HSE06 with spin–orbit coupling gives In0.5Ga0.5P/Si0.125Ge0.875 on GaAs(110) an Ev(In0.5Ga0.5P) - Ev(Si0.125Ge0.875) of -0.924 eV, a theoretical band gap Eg of In0.5Ga0.5P of 1.945 eV and a theoretical band gap Eg of Si0.125Ge0.875 of 0.764 eV.

HSE06 with spin–orbit coupling predicts that InAs/InP0.6875Sb0.3125 on InAs(001) has an Ev(InAs) - Ev(InP0.6875Sb0.3125) of -0.122 eV and a theoretical band gap Eg of InAs of 0.300 eV.

HSE06 with spin–orbit coupling gives the gallium nitride–Al0.375Ga0.625N heterointerface on a (0001) In0.125Al0.875N substrate (remark: this method failed a lab check: barrier for holes) an Ev(GaN) - Ev(Al0.375Ga0.625N) of 0.311 eV.

a dielectric-dependent hybrid with spin–orbit coupling gives SrZrO3/SrHf0.75Sn0.25O3 on KTaO3(001) an Ev(SrZrO3) - Ev(SrHf0.75Sn0.25O3) of 0.00216 eV, a theoretical band gap Eg of SrZrO3 of 5.90 eV and a theoretical band gap Eg of SrHf0.75Sn0.25O3 of 6.82 eV.

HSE06 with spin–orbit coupling predicts that In0.5Al0.5As0.1875P0.8125/In0.1875Al0.8125P0.875Sb0.125 on GaAs(001) has an Ev(In0.5Al0.5As0.1875P0.8125) - Ev(In0.1875Al0.8125P0.875Sb0.125) of -0.109 eV, a theoretical band gap Eg of In0.5Al0.5As0.1875P0.8125 of 2.126 eV and a theoretical band gap Eg of In0.1875Al0.8125P0.875Sb0.125 of 1.794 eV.

HSE06 with spin–orbit coupling predicts that the AlAs0.6875Sb0.3125–AlP0.5Sb0.5 heterointerface on a (001) AlAs0.6875Sb0.3125 substrate has an Ev(AlAs0.6875Sb0.3125) - Ev(AlP0.5Sb0.5) of 0.017 eV, a theoretical band gap Eg of AlAs0.6875Sb0.3125 of 1.599 eV and a theoretical band gap Eg of AlP0.5Sb0.5 of 1.453 eV.

a dielectric-dependent hybrid with spin–orbit coupling predicts that the β-Al0.75In0.5Ga0.75O3–β-AlGaO3 heterointerface on a (−201) β-Ga2O3 substrate (remark: this method failed a lab check: barrier for holes) has an Ev(β-Al0.75In0.5Ga0.75O3) - Ev(β-AlGaO3) of 0.474 eV.

HSE06 with spin–orbit coupling predicts that the Hg0.0625Cd0.9375S–indium phosphide heterointerface on a (110) GaP0.375Sb0.625 substrate has an Ev(Hg0.0625Cd0.9375S) - Ev(InP) of -0.856 eV, a theoretical band gap Eg of Hg0.0625Cd0.9375S of 1.975 eV and a theoretical band gap Eg of InP of 1.404 eV.

a dielectric-dependent hybrid with spin–orbit coupling predicts that the lanthanum aluminate–YAl0.75Sc0.25O3 heterointerface on a (001) LaAlO3 substrate has an Ev(LaAlO3) - Ev(YAl0.75Sc0.25O3) of 0.115 eV, a theoretical band gap Eg of LaAlO3 of 5.680 eV and a theoretical band gap Eg of YAl0.75Sc0.25O3 of 7.420 eV.

a dielectric-dependent hybrid with spin–orbit coupling predicts that the sodium antimonate–silver niobate heterointerface on a (001) SrTiO3 substrate has an Ev(NaSbO3) - Ev(AgNbO3) of -1.57 eV, a theoretical band gap Eg of NaSbO3 of 3.31 eV and a theoretical band gap Eg of AgNbO3 of 2.18 eV.

HSE06 with spin–orbit coupling predicts that the In0.4375Al0.5Ga0.0625P–gallium arsenide heterointerface on a (001) GaAs substrate has an Ev(In0.4375Al0.5Ga0.0625P) - Ev(GaAs) of -0.774 eV, a theoretical band gap Eg of In0.4375Al0.5Ga0.0625P of 2.164 eV and a theoretical band gap Eg of GaAs of 1.304 eV.